Simulation summary

| Crystal | Space group | Case | Method | Calculated band gap [eV] |
|---|---|---|---|---|
| FeGe<sub>2</sub>F<sub>6</sub> | P-1 | -3% biaxial strain in the (001) plane, other dimensions held | optPBE-vdW | 0.31 |